First-principles data

crystal & space group & method & total spin moment M_spin with spin–orbit coupling (SOC) [μB per formula unit] \\
\hline
Rh3Sb & I4/mmm & r2SCAN & 1.54 \\
Mo3S3I & R-3 & r2SCAN & 0.68 \\
IrBa6Sb2 & P21/c & r2SCAN+rVV10 & 0.96 \\
Sn2Rh3Zr2 & R3m & r2SCAN & 0.99 \\
V5Sn3Li4O16 & P1 & r2SCAN+U & 9.00 \\
U3MgBa4O12 & C2/m & r2SCAN+U & 3.77 \\
Au2MgBa6 & Immm & r2SCAN & 0.62 \\
SnAu2Ba2As & P-6m2 & r2SCAN & 0.23 \\